| Compound | Space group | Case | Functional | Remark | Result | experiment |
|---|---|---|---|---|---|---|
| NiCr2Se4 (nickel chromium selenide) | C2/m | 600 K | r²SCAN | - | lattice thermal conductivity κL of an individual 100 nm crystallite along the a axis 1.4 W/m-K; b-axis κph within one 100 nm crystallite 2.4 W/m-K; intragranular κ_lat along the c axis (grain size 100 nm) 1.9 W/m-K | - |
| intermetallic LaCoRuGa2 | I-4m2 | - | r²SCAN | - | energy width ΔE of the hyperbolic window 0.00 eV; mean imaginary part of the interband dielectric function from 800 to 2500 nm 42 | - |
| intermetallic UOsGa5 | P4/mmm | - | r²SCAN | - | number of electrons in occupied 6d states per U atom 3.1; normalized first moment of the occupied U 6d projected density of states about EF -3.21 eV; number of electrons in occupied 5f states per U atom 3.0; normalized first moment of the occupied U 5f projected density of states about EF -0.63 eV; number of electrons in occupied 5d states per Os atom 7.1; normalized first moment of the occupied Os 5d projected density of states about EF -2.50 eV | - |
| calcium difluoride | Fm-3m | La_{Ca}–La_{Ca} complex | HSE | another spin is within 0.1 eV | total magnetic moment in charge state 0 2 Bohr magnetons | - |
| ordered Sr0.5Ca0.5Sb2 | Pm | - | r2SCAN+rVV10 | - | Bader volume averaged over Sr sites 20.1 Å3; Bader volume averaged over Ca sites 15.0 Å3; Bader volume averaged over Sb sites 36.7 Å3 | - |
| RaCo2P2 (radium cobalt phosphide) | I4/mmm | - | r²SCAN | - | Js 0.14 T; P(EF) 41 % | - |
| intermetallic HfIrPt2 | P4/mmm | - | r²SCAN | - | (ρλ)_max (worst transport axis) 13.6 ×10⁻¹⁶ Ω m² | - |
| CaAl2SiO6 | C2 | - | r²SCAN | - | ΔEf -3.29 eV/atom | CaAl2SiO6 (calcium-aluminium pyroxene, C2/c): formation enthalpy = -786.8 kcal/mol (298 K) |
| I4/mmm NbGa3(001) on P63/mmc Ho(10-10) | - | - | r2SCAN+rVV10 | - | ideal work of separation 3.16 J/m2; shortest interatomic distance across the interface 2.76 Å; work function of NbGa3 minus that of Ho 1.22 eV | - |
| ZnInCl3 (zinc indium chloride) | Cc | - | r2SCAN+rVV10 | - | valence-band separation Ev1 − Ev2 0.00 eV | - |
| wurtz-kesterite Ag2CdSnS4 | - | - | r2SCAN and r2SCAN+rVV10 | - | ε(0) 9.3 | - |
| intermetallic ScMgZn6 | Amm2 | - | r²SCAN | - | incompressibility 79 GPa | - |
| Mn5As4 (manganese arsenide) | Cmc21 | - | r²SCAN | - | ΔEf -0.42 eV/atom | - |
| BiCuPtS3 | P212121 | electrons | HSE06+SOC | - | maximum S²σ/τ at 300 K 6.3 ×10¹⁰ W/(m K² s); maximum S²σ/τ at 600 K 13 ×10¹⁰ W/(m K² s); maximum S²σ/τ at 900 K 19 ×10¹⁰ W/(m K² s) | - |
| K3AgMgCl6 | R-3m | - | r2SCAN+rVV10 shifted to the HSE06 gap | - | E_onset (direct absorption, α = 1/μm) 6.09 eV; computed absorption onset energy minus bandgap 1.22 eV; E_onset (direct absorption, α = 10/μm) 6.69 eV; linear absorption coefficient (direct transitions, 589 nm) 0.00 per μm; theoretical maximum power conversion efficiency of a 0.5 μm thick solar cell from direct absorption 0.0 % | - |
| amorphous Si56Mg32Y12 oxide | - | - | r2SCAN+rVV10 | a learned potential made the glass | volumetric mass density 2.96 g/cm3 | - |
| La2YInO6 (lanthanum yttrium indium oxide) | P21/c | - | r²SCAN | - | Frohlich constant for electrons 2.36; electron polaron stabilization energy 144 meV; polaron effective mass m*p (electron) 0.96 m_0; Fröhlich α (holes) 3.52; stabilisation energy of the hole polaron 218 meV; hole effective mass including the polaron correction 2.9 m_0 | - |
| ordered Cd0.75Zn0.25S0.25Te0.25Se0.5 | Amm2 | - | GGA-PBEsol | - | isotropic shear modulus μ (Hill approximation) 16.25 GPa; Hill Young's modulus EH 44.06 GPa; highest zone-center phonon frequency of the computed cell 244.5 cm-1; mixing energy relative to Cd3ZnSTe3 and Cd3ZnSSe3 in the Amm2 structure 23.08 meV/atom; Poisson's ratio from the Hill-averaged bulk and shear moduli 0.355; longitudinal wave velocity of the polycrystalline aggregate 3.632 km/s | - |
| BiCu2AlS4 | I-42m | - | r2SCAN shifted to the HSE06 gap+SOC | - | computed absorption onset energy minus bandgap 0.49 eV; E_onset (direct absorption, α = 10/μm) 1.76 eV; linear absorption coefficient (direct transitions, 589 nm) 20 per μm; theoretical maximum power conversion efficiency of a 0.5 μm thick solar cell from direct absorption 17.3 % | - |
| PbUBr6 (lead uranium bromide) | C2/c | - | r2SCAN+rVV10 | - | density-of-states mass of conduction electrons 15 m_0; conduction band effective density of states Nc at 300 K 1.4e+21 per cm³; energy of the next same-spin conduction band above the lowest conduction band 0.00 eV; spin splitting between the conduction band edges 0.86 eV; effective hole mass for density of states calculations 16 m_0; effective valence band density of states (300 K) 1.6e+21 per cm³ | - |
| BaAcMnS4 (barium actinium manganese sulfide) | Cmcm | - | HSE | - | computed Eg 0.00 eV | - |
| K4N2Br3 | C2/c | - | r2SCAN+rVV10 | - | energy above hull (E_hull) 63 meV/atom; cohesive energy Ec 3.31 eV/atom; crystal density 2.56 g/cm3 | - |
| Sr4Ti3Nb2O15 (strontium titanium niobium oxide) | R-3m | - | Meep, on r2SCAN with the gap of HSE06 | - | metalens zone efficiency at 633 nm 45 % | - |
| TcP3 (technetium phosphide) | Pnma | p-type transport | r2SCAN+SOC | The undoped crystal's own electrons and holes change the coefficient by 10 μV/K or more up to 10¹⁹ per cm³ at 600 K and up to 10²⁰ at 900 K, and the second set's often at heavier doping and lower temperature too. Those values, of which some even have their sign reversed, hang on the gap, and on giving electrons and holes the same relaxation time. r2SCAN usually makes a gap too narrow. HSE06 gives these bands a gap of 0.90 eV | maximum S²σ/τ at 300 K 7.3 ×10¹⁰ W/(m K² s); maximum S²σ/τ at 600 K 20 ×10¹⁰ W/(m K² s); maximum S²σ/τ at 900 K 35 ×10¹⁰ W/(m K² s) | - |